* NbTe₅ in Cmcm: r²SCAN principal plasma energy ratio ħω_p,mid/ħω_p,max 0.91, total solar absorptance of a smooth, flat surface 49 %, luminous transmittance in daylight (10 nm film) 30 %, plasmonic figure of merit −ε′/ε″ at 633 nm 0.00, power reflection coefficient at 633 nm 45 %, ΔR between polarizations at 633 nm 22 points
* CaTb₃Sc₄Te₈ in R3̄m: r²SCAN principal plasma energy ratio ħω_p,mid/ħω_p,max 0.99, total solar absorptance of a smooth, flat surface 51 %, luminous transmittance in daylight (10 nm film) 82 %, plasmonic figure of merit −ε′/ε″ at 633 nm 0.22, power reflection coefficient at 633 nm 29 %, ΔR between polarizations at 633 nm 12 points
* Ba₃Pd₂Au₃ in P6̄2m: r²SCAN principal plasma energy ratio ħω_p,mid/ħω_p,max 1, total solar absorptance of a smooth, flat surface 57 %, luminous transmittance in daylight (10 nm film) 44 %, plasmonic figure of merit −ε′/ε″ at 633 nm 0.00, power reflection coefficient at 633 nm 40 %, ΔR between polarizations at 633 nm 16 points
* ZnAl₅ in P3̄m1: r²SCAN principal plasma energy ratio ħω_p,mid/ħω_p,max 1, total solar absorptance of a smooth, flat surface 10 %, luminous transmittance in daylight (10 nm film) 8 %, plasmonic figure of merit −ε′/ε″ at 633 nm 1.75, power reflection coefficient at 633 nm 88 %, ΔR between polarizations at 633 nm 1 points